{"compound": "orthorhombic Ca2Ag5Al5", "space_group": "Amm2, #38", "method": "DFT-r2SCAN", "ε2 at 0.5 eV excluding the intraband (Drude) term": 85, "ε2 at 0.75 eV excluding the intraband (Drude) term": 44, "ε2 at 1 eV excluding the intraband (Drude) term": 34, "ε2 at 1.25 eV excluding the intraband (Drude) term": 28, "ε2 at 1.5 eV excluding the intraband (Drude) term": 28, "ε2 at 2 eV excluding the intraband (Drude) term": 25}
{"compound": "orthorhombic-I HfO2", "space_group": "Pbca, #61", "system": "holes", "method": "r2SCAN+SOC", "thermoelectric power (TEP) at 600 K with doping of 1e+18 per cubic centimetre [μV K⁻¹]": 812, "thermoelectric power (TEP) at 600 K with doping of 1e+19 per cubic centimetre [μV K⁻¹]": 614, "thermoelectric power (TEP) at 600 K with doping of 1e+20 per cubic centimetre [μV K⁻¹]": 417, "thermoelectric power (TEP) at 600 K with doping of 1e+21 per cubic centimetre [μV K⁻¹]": 227}
{"compound": "cubic La21Fe8C12Bi7", "space_group": "Fm-3m, #225", "method": "DFT-r2SCAN", "first-neighbor distance r(Fe–C) [Å]": 1.96, "first-neighbor distance r(La–C) [Å]": 2.56, "first-neighbor distance r(La–Bi) [Å]": 3.45}
{"compound": "monoclinic VMo4(1 0 0) surface", "space_group": "C2/m, #12", "system": "6.3 Å slab", "method": "MS-PBEl", "remark": "doubtful: it includes the strain energy of another functional's geometry", "surface energy σ [J/m²]": 3.16}
{"compound": "tetragonal Co4Ni5", "space_group": "I4/mmm, #139", "method": "DFT-r2SCAN", "net magnetization [μB per atom]": 1.21}
{"compound": "monoclinic LiPr2(CN2)2F3", "space_group": "C2/c, #15", "method": "DFT-r2SCAN", "incompressibility [GPa]": 103}
{"compound": "Rh6Al2B", "space_group": "Fm-3m", "method": "DFT-r2SCAN", "intensity reflection coefficient at 450 nm [%]": 58, "intensity reflection coefficient at 550 nm [%]": 68, "intensity reflection coefficient at 633 nm [%]": 62, "intensity reflection coefficient at 650 nm [%]": 61}
{"compound": "Ca8Sb5Te", "space_group": "I-4", "method": "r2SCAN+rVV10", "stiffness coefficient c11 [GPa]": 85.4, "stiffness coefficient c12 [GPa]": 22.5, "stiffness coefficient c13 [GPa]": 21.6, "stiffness coefficient c33 [GPa]": 84.6, "stiffness coefficient c44 [GPa]": 18.9, "stiffness coefficient c66 [GPa]": 20.5}
{"compound": "CdIn2SnAsP3", "space_group": "Cm", "method": "r2SCAN+D3(BJ)", "calculated Eg [eV]": 0.66}
{"compound": "C13H13Cl4N2OSb", "space_group": "P-1", "method": "r2SCAN+rVV10", "n(Sb 5p) per atom summed over filled states": 1.6, "occupied Sb 5p band centre relative to the VBM [eV]": -3.53, "n(C 2p) per atom summed over filled states": 2.8, "occupied C 2p band centre relative to the VBM [eV]": -5.01, "n(O 2p) per atom summed over filled states": 4.9, "occupied O 2p band centre relative to the VBM [eV]": -3.79}
{"compound": "trigonal SrSb2O6 (11-20) covered by L12 VRh3 (111)", "method": "r2SCAN+rVV10", "remark": "this method failed a lab check: work of separation", "work of separation per unit area [J/m²]": 2.92}
{"compound": "Rb2LiAlCl6", "space_group": "Fm-3m", "method": "r2SCAN+SOC", "r2SCAN band gap with spin-orbit coupling [eV]": 4.82}
{"compound": "hexagonal La3MnGaSe7", "space_group": "P63, #173", "method": "r2SCAN+rVV10", "incompressibility [GPa]": 54}
{"compound": "tetragonal Cs2SnCl2I2", "space_group": "I4/mmm, #139", "method": "DFT-PBEsol", "remark": "doubtful: two programs disagree under PBEsol", "total (electronic + ionic) dielectric constant": 24.8}
{"compound": "AlVO4", "space_group": "C2/m", "system": "Al vacancy", "method": "r2SCAN with HSE06 band edges", "remark": "further charges may be stable", "no. of unpaired e⁻ (charge +3)": 0.00, "no. of unpaired e⁻ (charge +2)": 1, "no. of unpaired e⁻ (charge +1)": 2, "no. of unpaired e⁻ (charge -3)": 0.00}
{"compound": "orthorhombic Sr3MnAs3", "space_group": "Pnma, #62", "system": "T/K = 600", "method": "r2SCAN+rVV10", "median mean free path of heat carriers [nm]": 6.3, "median vg of heat-carrying phonons [km/s]": 1.9, "median relaxation time of heat-carrying phonons [ps]": 3.5}
{"compound": "monoclinic K2TlInI4", "space_group": "P2/m, #10", "method": "r2SCAN+rVV10", "electron DOS effective mass [m_e]": 0.48, "effective density of states in the conduction band at 300 K [cm^-3]": 8.4e+18, "E_CB2 − E_CB1 [eV]": 0.46, "hole eff. mass [m_e]": 2.4, "DOS effective mass m*_DOS (holes) [m_e]": 3.5, "valence band effective density of states Nv at 300 K [cm^-3]": 1.6e+20}
{"compound": "HfW2B3", "space_group": "Cmcm", "system": "(001) surface", "method": "DFT-r2SCAN", "surface energy σ [J/m²]": 3.18}
{"compound": "double perovskite LiSr2ReO6", "space_group": "I4/m, #87", "system": "holes", "method": "HSE06+SOC", "max. power factor/τ (T = 300 K) [×10¹⁰ W/(m K² s)]": 32, "max. power factor/τ (T = 600 K) [×10¹⁰ W/(m K² s)]": 48, "max. power factor/τ (T = 900 K) [×10¹⁰ W/(m K² s)]": 54}
{"compound": "rhombohedral Sr2CuSi", "space_group": "R3m, #160", "method": "DFT-r2SCAN", "(ρλ)_c [10⁻¹⁶ Ω m²]": 264.2}
{"compound": "orthorhombic C10H8Br2CdN2", "space_group": "Pban, #50", "method": "r2SCAN+rVV10 shifted to the HSE06 gap", "n (E ∥ a, λ = 589 nm)": 2.04, "refractive index at 589 nm for light polarized along b": 1.96, "real part of the refractive index for E ∥ c at 589 nm": 1.68}
{"compound": "orthorhombic ThCu6Ga6", "space_group": "Immm, #71", "method": "DFT-PBEsol", "net magnetization [μB per atom]": 0.00}
{"compound": "tetragonal NiAu4In", "space_group": "P4/mmm, #123", "system": "at the lattice parameters of NiAu4Ag", "method": "DFT-PBEsol", "lowest optical phonon frequency at Γ (imaginary shown as negative) [cm-1]": 41.33}
{"compound": "CoIrTe6", "space_group": "R-3", "method": "DFT-r2SCAN", "atomic volume [Å^3/atom]": 24.3}
{"compound": "cubic ordered In0.75Al0.25P", "space_group": "P-43m, #215", "system": "interstitial In", "method": "r2SCAN with HSE06 band edges", "remark": "further charges may be stable", "E(-/+) - E_VBM [eV]": 1.94, "E_CBM - E(-/+) [eV]": 0.06}
{"compound": "RbScO2", "space_group": "P63/mmc", "system": "at 600 K", "method": "DFT-r2SCAN", "lattice thermal conductivity [W/(m·K)]": 4.3, "isotope-pure lattice thermal conductivity (LTC) [W/(m·K)]": 4.3, "polycrystalline lattice thermal conductivity (100 nm grain size) [W/(m·K)]": 3.5, "lattice thermal diffusivity [mm²/s]": 1.6, "volumetric specific heat at constant volume [MJ/(m³ K)]": 2.70, "heat-capacity-weighted anharmonic linewidth (% of frequency)": 5.6}
{"compound": "monoclinic Sc8RhAu2", "space_group": "C2/m, #12", "method": "DFT-r2SCAN", "n(Sc 3d) per atom summed over filled states": 1.9, "barycentre of the filled part of the Sc 3d band referenced to the Fermi energy [eV]": -1.49, "n(Rh 4d) per atom summed over filled states": 8.4, "barycentre of the filled part of the Rh 4d band referenced to the Fermi energy [eV]": -3.08, "n(Au 5d) per atom summed over filled states": 9.5, "barycentre of the filled part of the Au 5d band referenced to the Fermi energy [eV]": -5.38}
{"compound": "CdGaIO6", "space_group": "P-31c", "method": "r2SCAN+SOC", "valence-band spin splitting [meV]": 0.00, "linear spin-splitting coefficient for holes [eV Å]": 0.00, "spin splitting of the conduction band [meV]": 0.00, "conduction-band spin-splitting coefficient α [eV Å]": 0.00}
{"compound": "Hf4MnCo3", "space_group": "Im-3m", "method": "r2SCAN+rVV10", "maximum local moment m_max [Bohr magnetons]": 1.27, "volume magnetization μ0M [T]": 0.22, "abs(P(EF)) [%]": 61, "FM stabilisation energy against the most favourable competing order [meV per magnetic atom]": 48}
{"compound": "orthorhombic LiRhGeO4", "space_group": "Imma, #74", "method": "DFT-r2SCAN", "electron DOS effective mass [m_e]": 0.82, "effective density of states in the conduction band at 300 K [cm^-3]": 1.8e+19, "E_CB2 − E_CB1 [eV]": 0.44, "hole eff. mass [m_e]": 14, "DOS effective mass m*_DOS (holes) [m_e]": 29, "valence band effective density of states Nv at 300 K [cm^-3]": 3.8e+21}
{"compound": "monoclinic ordered In0.5Ga0.25Al0.25P0.75Sb0.25", "space_group": "Cm, #8", "system": "(001) plane strained biaxially by -1%", "method": "DFT-PBEsol", "lowest optical phonon frequency at Γ (imaginary shown as negative) [cm-1]": 53.53}
{"compound": "CdGaAsS", "space_group": "R3m", "system": "-2% biaxial strain in the (0001) plane", "method": "DFT-r2SCAN", "cell parameter a [Å]": 3.970, "lattice parameter c [Å]": 20.47, "crystal density [g/cm3]": 5.157, "mean nearest-neighbour (NN) spacing [Å]": 2.403, "minimum first-shell distance around As [Å]": 2.428, "distance from arsenic to the furthest atom in its first coordination sphere [Å]": 2.600}